intermetallic CrRh [P4/mmm] by r²SCAN → unit-cell volume (Z = 1) 27.20 Å³, volume per atom 13.60 Å³
SrBiCuO3 (strontium bismuth copper oxide) [Cmcm] by SevenNet-l3i5 (machine-learned potential) → unit-cell volume (Z = 4) 388.0 Å³
Ca3Bi3As2PSe3 [Cm] by HSE06 → unit-cell volume (24 atoms) 641.2 Å³, volume per atom 26.72 Å³
BaSbH [P4/nmm] by r²SCAN+rVV10 → unit-cell volume (Z = 2) 173.9 Å³
Cu3N [P6322] by r²SCAN → unit-cell volume (Z = 2) 86.53 Å³
KNaAsP2 [Fmmm] by r²SCAN+rVV10 → unit-cell volume (Z = 8) 990.4 Å³
LuU2N2Se3 [I4/mmm] by r²SCAN → unit-cell volume 329.9 Å³, number of formula units Z 2
Ta2CrSi6 (tantalum chromium silicide) [C222] by MACE-MPA-0 (machine-learned potential) → unit-cell volume (Z = 2) 247.7 Å³
Cd4TiO2F8 [P4/nmm] by HSE06+D3 → unit-cell volume (30 atoms) 376.8 Å³
NpRh2Si2 [Fmmm] by PBE → unit-cell volume (Z = 4) 347.6 Å³, volume per atom 17.38 Å³
MgCdV2O7 [C2] by PBEsol → unit-cell volume (22 atoms) 286.3 Å³, volume per atom 13.01 Å³
KRbCo2O3 (potassium rubidium cobalt oxide) [R-3m] by PBEsol (remark: not the ground state) → unit-cell volume (hexagonal axes, 21 atoms) 483.5 Å³, volume per atom 23.03 Å³
intermetallic Mg4Hg3Sn [P4/mmm] by r²SCAN → unit-cell volume (Z = 1) 170.5 Å³, volume per atom 21.31 Å³
GaAl2N2As [I-4m2] by PET-OMAD-S (machine-learned potential) → unit-cell volume 169.4 Å³, number of atoms in the cell 12, volume per atom 14.12 Å³
LaCu2Si2 (lanthanum copper silicide) [I4/mmm] by r²SCAN → unit-cell volume (Z = 2) 170.6 Å³
Ti4S3O3 [C2] by HSE06 (remark: doubtful) → unit-cell volume (20 atoms) 312.7 Å³
Nb2B (niobium boride) [Pnnm] by MACE-MPA-0 (machine-learned potential) → unit-cell volume (6 atoms) 87.40 Å³, volume per atom 14.57 Å³
YAl3Hf2N4 [Cm] by r²SCAN+D3(BJ) → unit-cell volume (20 atoms) 255.6 Å³
intermetallic RuCuAl4 [P4/mmm] by PBE → unit-cell volume (6 atoms) 102.6 Å³, volume per atom 17.09 Å³
Ba2La2O2S3 [C2/m] by r²SCAN → unit-cell volume 470.5 Å³, number of formula units Z 2
MoCoSi (molybdenum cobalt silicide) [F-43m] by LDA → unit-cell volume 161.9 Å³, number of atoms in the cell 12
K2PbSnSb2 (potassium lead tin antimonide) [P3m1] by r²SCAN+rVV10 → unit-cell volume 195.4 Å³, number of formula units Z 1
LaThCo4B4 (lanthanum thorium cobalt boride) [P4/mmm] by r²SCAN → unit-cell volume (10 atoms) 128.7 Å³
Mg2Zr2Li [I4/mmm] by PBEsol → unit-cell volume (10 atoms) 204.7 Å³
K2TlInO2Se2 [Pmm2] by PET-OMat-S (machine-learned potential) → unit-cell volume 443.8 Å³, number of atoms in the cell 16
RbAuSe (rubidium gold selenide) [Cmcm] by r²SCAN → unit-cell volume (Z = 4) 395.8 Å³
Cu2GaTe2I [I-4m2] by r²SCAN+rVV10 → unit-cell volume 323.5 Å³, number of formula units Z 2
CdScS2 (cadmium scandium sulfide) [R-3m] by HSE06 → unit-cell volume (hexagonal axes) 248.1 Å³, number of atoms in the cell 12
tetragonal TlS [I4/mcm] by MACE-MPA-0 (machine-learned potential) → unit-cell volume 450.3 Å³, number of atoms in the cell 16, volume per atom 28.14 Å³
Te [P3121] by TPSSh → unit-cell volume (3 atoms) 105.5 Å³
fcc Cu by r²SCAN → unit-cell volume (4 atoms) 45.85 Å³
MgTe (magnesium telluride) [F-43m] by r²SCAN → unit-cell volume 270.5 Å³, number of formula units Z 4